crystal, symmetry, functional, net magnetic moment [μB/formula unit]
wolframite-type MgMoO4, P2/c, r2SCAN meta-GGA, 0.00